DFT results

We ran HSEsol on hexagonal barium gold arsenide (BaAuAs) [P6$_3$/mmc, no. 194] and found that its magnetic moment is 0.00 μB/formula unit.
We ran r²SCAN+D4 on NSF [Cm] and found that its total spin moment per formula unit is 0.00 μB.
We ran r²SCAN+rVV10 on trigonal CF$_2$Sc$_2$ [P$\bar{3}$m1, no. 164] and found that its total magnetic moment is 0.00 μB/formula unit.
We ran r²SCAN on monoclinic Zr-Zn-Ga compound Zr$_3$ZnGa$_3$ [C2/m, no. 12] and found that its net moment is 0.00 μB/formula unit.
We ran HSEsol on orthorhombic cadmium gallium aluminum sulfide (CdGaAlS$_4$) [P222, no. 16] and found that its magnetic moment is 0.00 μB per formula unit.
We ran r²SCAN on KCu2NbS4 [Pma2] and found that its net moment is 0.00 μB/formula unit.
When 1T-S$_2$V is calculated with r²SCAN+rVV10, the total spin moment is 0.97 μB/formula unit.
When Mn3Ru3In2C2 [P4mm] is calculated with GGA-PBEsol (remark: another spin order may be lower), the net moment is 7.14 μB/formula unit.
When hexagonal iron arsenide (FeAs) [P6$_3$/mmc, no. 194] is calculated with r²SCAN, the total magnetic moment is 0.00 μB/formula unit.
We ran r²SCAN+rVV10 on monoclinic magnesium gallium tin nitride (MgGa$_2$SnN$_4$) [Pc, no. 7] and found that its total magnetic moment per formula unit is 0.00 μB.
We ran r²SCAN on orthorhombic calcium hafnium oxide (Ca$_2$HfO$_4$) [Pbam, no. 55] and found that its total magnetic moment per formula unit is 0.00 μB.
When tetragonal Ta-Co compound TaCo [P4/nmm, no. 129] is calculated with r²SCAN (remark: another spin order may be lower), the magnetic moment is 1.26 μB/formula unit.
We ran r²SCAN on Cu8SnS6 [Pmn21] and found that its net moment per formula unit is 0.00 μB.
We ran r²SCAN on orthorhombic O$_6$OsRbSb [Imma, no. 74] and found that its magnetic moment is 0.00 μB per formula unit.
We ran GGA-PBEsol on NiPt5Rh2 [I4/mmm] (remark: another spin order may be lower) and found that its net magnetisation is 1.86 μB per formula unit.
We ran HSE06 on tetragonal cobalt gallium germanide (CoGaGe) [P4/nmm, no. 129] (remark: other calculations of this phase find no net moment) and found that its total magnetic moment is 0.77 μB/formula unit.
We ran r²SCAN on Mn3Cu4Te [Amm2] and found that its net magnetic moment is 0.00 μB/formula unit.
When BiAuSc2O6 [Cmmm] is calculated with r²SCAN+rVV10, the net moment is 0.00 μB/formula unit.
We ran GGA-PBEsol on NaFe2S4 [P2/m] (remark: another spin order may be lower) and found that its total spin moment per formula unit is 3.00 μB.
When monoclinic Al$_4$As$_4$CdS [Cm, no. 8] is calculated with r²SCAN, the net magnetic moment is 0.00 μB per formula unit.
We ran r²SCAN on tetragonal BLi$_2$S$_4$Y [I$\bar{4}$2m, no. 121] and found that its total magnetic moment is 0.00 μB/formula unit.
When cubic titanium nitride (Ti$_4$N) [Pm$\bar{3}$m, no. 221] is calculated with r²SCAN, the magnetic moment is 0.00 μB per formula unit.
We ran PBEsol+U on NpBr3 [P63/m] (remark: other calculations of this phase find no net moment) and found that its magnetic moment per formula unit is 4.0 μB.
When Sr2TcO4 [I4/mmm] is calculated with r²SCAN, the net moment per formula unit is 0.00 μB.